Computed values

r2SCAN predicts that F6 In1 Sn1 (space group Fm-3m, #225) (remark: metallic, and in good metals electrons carry most of the heat) has a ratio of bulk to shear moduli (K/G) of 2.68, a longitudinal speed of sound of 5.77 km s⁻¹, a transverse speed of sound of 2.88 km s⁻¹, an average acoustic velocity of 3.23 km s⁻¹, a characteristic Debye temperature Θ of 364 K and an amorphous limit of the lattice thermal conductivity of 0.92 W m⁻¹ K⁻¹. r²SCAN+rVV10 predicts that C5H6N2O2S (space group P-1) has an electric field gradient (EFG) Vzz at sulfur nuclei of -21.2 ×10²¹ V/m², a (Vxx − Vyy)/Vzz at the S site of 0.80, a size of the S NMR quadrupolar coupling CQ of 35.6 MHz and a S NQR frequency ν_NQR (highest line) of 19.6 MHz. LDA (VWN) gives Ni2 Si4 Ti1 V1 (space group P4/mmm, #123) an average DOS within approximately ±0.2 eV of the Fermi level of 0.669 states/eV per atom, a spin polarization near the Fermi level of 18.27 % and a highest spin moment of any atom of 0.450 μ_B. r2SCAN predicts that Ca2 Pd1 Pt1 Sn4 (space group Amm2, #38) has a density of states at the Fermi level with spin-orbit coupling of 0.30 per eV per atom. r²SCAN+rVV10 gives R-3m MoB2 (10-14)/R3m BaTiO3 (11-20) (remark: this method failed a lab check: work of separation) a work of separation (WoS) of 1.30 J m-2. r2SCAN predicts that Y6PSe3S2 (space group C2/m) has a (ρλ)_max (worst transport axis) of 33.1 ×10⁻¹⁶ Ω m². r²SCAN+rVV10 predicts that Zn2Sn2Sb3As (space group C2) has a phonon band centre of 135 cm-1, a Debye temperature θD from the average phonon frequency of 259 K, a largest gap in the vibrational density of states (VDOS) of 9 cm-1, a phonon zero-point energy EZP of 25.2 meV per atom and an isochoric specific heat capacity (298 K) of 0.237 J/(g K). r²SCAN+rVV10 and r²SCAN gives C2 N2 S2 Sn1 (space group P-1, #2) an αe of 4.53, an electron polaron binding energy of 105 meV, a Fröhlich electron-phonon coupling parameter for holes of 3.65, a hole polaron stabilization energy of 84 meV and an average longitudinal optical (LO) phonon energy of 22 meV. r²SCAN+rVV10 predicts that Cl1 Cs1 F1 I1 (space group R3m, #160) has an energy above the convex hull of 51 meV per atom, an atomization energy per atom of 2.78 eV atom⁻¹, a ρ_calc of 4.21 g/cm^3 and a DFT+SOC formation energy of -1.677 eV atom⁻¹. LDA gives In6 Ir1 (space group P4/mmm, #123) (remark: doubtful) an average DOS within approximately ±0.2 eV of the Fermi level of 0.436 states/eV per atom. r²SCAN+U+rVV10 predicts that MnC6O6N2H6S2F6 (space group P-1, #2) has a fully spin-polarised energy range at the top of the valence band of 1.26 eV and an energy separation between the spin-up and spin-down conduction band minima of 0.50 eV. r²SCAN+rVV10 gives non-crystalline Zn0.71In0.29Ox (remark: a learned potential made the glass) a density d of 6.10 g/cm^3. r2SCAN predicts that Bi3 Pd1 Zr5 (space group P63/mcm, #193) has a Re(ε) at 633 nm of 2.1 and an ε2 at 633 nm of 18. r²SCAN+U predicts that Sr2LaUO6 (space group P21/c) has a magnetic moment per atom of 0.10 μB/atom. r2SCAN gives Co2 Pd2 Ta3 (space group I4/mmm, #139) a compression modulus of 216 GPa. r2SCAN predicts that Pt1 Si2 Ti2 (space group P4/mbm, #127) has an average DOS within approximately ±0.2 eV of the Fermi level of 0.570 states/eV per atom.